Simulation summary

Hf1 Ni8 Ti1 in #83; r2SCAN+rVV10; cell volume V: 116.7 Å³; number of formula units Z: 1
Sr1 Te2 Th1 in #194; HSEsol; cell volume V (Z = 2): 259.0 Å³